First-principles data

Task: estimate the r2SCAN meta-GGA result for MgTiNiRh [F-43m].
Answer: second-order elastic constant C11 151 GPa, second-order elastic constant C12 155 GPa and second-order elastic constant C44 75.5 GPa

Task: estimate the r2SCAN+rVV10 result for VP5O15 [P21/m].
Answer: second-order elastic constant C44 5.0 GPa, second-order elastic constant C55 14.6 GPa, second-order elastic constant C66 27.1 GPa, second-order elastic constant C15 -8.2 GPa, second-order elastic constant C25 -0.5 GPa and second-order elastic constant C35 7.1 GPa